- NiPtFe$_3$Mn (Pmm2): r2SCAN net spin moment 2.3 Bohr magnetons per atom
- RuLuSr$_2$O$_6$ (P2$_1$/c): r2SCAN m$_e$* 0.92 m0
- Ag<sub>2</sub>BeGeS<sub>4</sub> (I-4), F<sub>S</sub>: r2SCAN with HSE06 band edges unpaired-spin count for q = +1 0.00, unpaired-spin count for q = 0 1, unpaired-spin count for q = -1 0.00
- rutile VO2 (P42/mnm), -0.75% uniaxial strain along [110]: r2SCAN average DOS within approximately ±0.2 eV of the Fermi level 0.457 states/eV per atom, spin polarization near the Fermi level 100 %, maximum site-projected spin moment 0.964 μ_B, E$_{strain}$ 0.820 meV atom⁻¹, axial stress under uniaxial loading (tensile positive) -3.680 GPa
- Mo$_2$Pr$_2$C$_3$ (P2$_1$/c): r2SCAN color coordinate L* 73, CIELAB a* 0.00, b* (CIELAB color) 2, colour coordinate C* (CIELAB) 2
- NiSbP (P2$_1$3), 121Sb Mössbauer parameters: r2SCAN Sb isomer shift δ (vs. InSb) -1.25 mm/s, Sb quadrupole coupling constant -4.31 mm/s, principal component of the electric field gradient at the antimony site 9.84 ×10²¹ V/m², asymmetry parameter of the electric field gradient at Sb 0.00
- orthorhombic CuSrO$_2$: r2SCAN magnitude of C$_Q$(Cu) 12.6 MHz, highest zero-field quadrupole resonance frequency of the Cu nuclei 6.86 MHz
- 2H-molybdenum(IV) selenide, hydrogen at an interstitial site (H$_\text{i}$): r2SCAN+rVV10 with HSE06 band edges (remark: The perfect crystal gains by a distortion that a defect or a carrier set off in another calculation, so it is probably unstable at 0 K, and these numbers are for the undistorted form) unpaired-spin count for q = +1 0.00, unpaired-spin count for q = 0 1
- Magnéli phase V$_7$O$_{13}$: HSE06 maximum absolute local magnetic moment on V (atomic-sphere integration) 1.43 μ_B, maximum absolute local magnetic moment on O (atomic-sphere integration) 0.10 μ_B
- monoclinic ZnSiO$_3$(100)/tetragonal MgH$_2$(101) interface: r2SCAN+rVV10 W$_{sep}$ 1.68 J m⁻², shortest interfacial contact distance 1.65 Å, dipole potential step across the interface -0.428 eV
- Au$_2$SrO$_2$ (I4$_1$/amd): SevenNet-l3i5 (machine-learned potential) average volume per atom 18 Å³ per atom
- foordite (tin niobate): r2SCAN, with a core hole average O 1s binding energy (core-hole method) 529.09 eV, range of O 1s core-level binding energies across sites 0.06 eV
- CoY$_3$Te (P2$_1$/m), shear strain of +1.5% between the [010] and [100] directions: PBEsol average DOS within approximately ±0.2 eV of the Fermi level 0.816 states/eV per atom, E$_{strain}$ 0.720 meV atom⁻¹, shear stress component 0.618 GPa
- Gd2Ni2In (Cmmm), (010) surface, ending in Gd over Ni: r2SCAN workfunction 2.7 eV
- AuZr$_2$Mg (P4mm), keeping the MgZr$_2$Rh lattice: HSE12s theoretical bandgap energy 0.0 eV
- C$_{16}$H$_{18}$S$_2$ (P$\bar{1}$): r2SCAN+rVV10 hole effective mass at 27° from [110] 3.0 m0, hole effective mass at 11° from [1$\bar{1}$0] 5.7 m0, m* of holes at 6° from the normal to (001) 17 m0
- SmNa$_3$Br$_6$ (R$\bar{3}$), bromine monovacancy (V$_\text{Br}$), at the chemical potential limit most favorable to the defect: r2SCAN+rVV10 with HSE06 band edges defect formation energy with E$_F$ halfway between the VBM and CBM 0.01 eV
- Ti2NbSi (P42/n), (101) surface: PBEsol surface energy 2.3 J m⁻²
- monoclinic zirconium(IV) oxide (P2$_1$/c), carbon substituting for oxygen (C$_\text{O}$), crystallographic site 4e, x/a = 0.43, y/b = 0.17, z/c = 0.66: HSE06 (remark: further charges may be stable) charge-state transition level (3+/4+) referenced to the VBM 2.52 eV, charge-state transition level (3+/4+) under the CBM 2.74 eV, charge-state transition level (2+/3+) referenced to the VBM 3.07 eV, charge-state transition level (2+/3+) under the CBM 2.19 eV, charge-state transition level (+/2+) referenced to the VBM 3.08 eV, charge-state transition level (+/2+) under the CBM 2.18 eV
- TlBiTe2 (R-3m), interstitial Bi, in the growth that favours it most: r2SCAN+rVV10 with HSE06 band edges (remark: further charges may be stable) charge-state +3 formation energy (E$_F$ at the VB maximum) 0.99 eV, charge-state +2 formation energy (E$_F$ at the VB maximum) 1.30 eV, charge-state +1 formation energy (E$_F$ at the VB maximum) 1.66 eV, charge-state -1 formation energy (E$_F$ at the VB maximum) 2.61 eV
- Ge$_3$Se$_4$ (C2/m): r2SCAN average interband dielectric loss factor ε″ over the 800–2500 nm band 15
- In$_2$ScSr (P4/mmm): r2SCAN mean Bader atomic volume of scandium 16.5 Å3, mean Bader atomic volume of strontium 19.1 Å3, mean Bader atomic volume of indium 36.5 Å3
- C$_{13}$H$_{22}$O$_5$ (P$\bar{1}$): r2SCAN+rVV10 shifted to the HSE06 gap refractive index (589 nm, 41° from c) 1.58, refractive index (589 nm, 56° from c) 1.61, refractive index n at 48° from [100] (λ = 589 nm) 1.62
- Zn$_3$Pd$_2$Ni(001) (P4/mmm), Zn termination above Ni and, on the other side, Pd termination above Zn and Pd: r2SCAN γ$_{avg}$ 1.72 J m⁻², mean tensile surface stress τ (in-plane average) 1.2 N/m
- In$_4$MgLaO$_8$ (R3m): r2SCAN 5d orbital population per La atom (occupied states) 1.2, centre of gravity of the occupied La 5d states with respect to the Fermi energy -5.52 eV, 4f orbital population per La atom (occupied states) 0.2, centre of gravity of the occupied La 4f states with respect to the Fermi energy -4.88 eV, 5s orbital population per In atom (occupied states) 0.7, centre of gravity of the occupied In 5s states with respect to the Fermi energy -7.29 eV
- CuLaS$_2$ (Pmma): r2SCAN wavenumber of the lowest-lying optical phonon at the Brillouin zone centre (negative if imaginary) 29.77 1/cm
- tantalum disulphide (Ama2): r2SCAN+rVV10 net spin moment 0.0 Bohr magnetons per atom
- CuHf$_2$As$_4$ (P$\bar{4}$m2): PBEsol theoretical bandgap energy 0.0 eV
- InAu$_3$Cu$_4$ (Pmma): r2SCAN real dielectric function ε$_1$(633 nm) -15, ε″(633 nm) 9.0
- Fe$_7$Mn (Fm$\bar{3}$m), keeping the MnNi$_7$ lattice: HSE03 wavenumber of the lowest-lying optical phonon at the Brillouin zone centre (negative if imaginary) 127.4 1/cm
- Ga$_8$Ni$_6$Si (R$\bar{3}$): r2SCAN abs. cross section per particle volume (small sphere in water, 400–700 nm) 15 μm²/μm³, abs. cross section per particle volume (small sphere in water, 700–1350 nm) 6.8 μm²/μm³
- ordered P$_2$Se$_{1.5}$S$_{1.5}$ (P2$_1$): HSE06+D3 theoretical density 2.975 g/cm^3, avg. NN distance r$_{NN}$ 2.161 Å, lattice parameter a 4.565 Å, unit cell dimension b 10.22 Å, c-axis lattice parameter 10.93 Å, lattice parameter β (conventional cell) 90.54 degrees